DFT results

Crystal & Symmetry & Theory & Volumetric mass density [g/cm^3] \\
\hline
FeCr2SeS3 & Cm & r²SCAN & 4.51 \\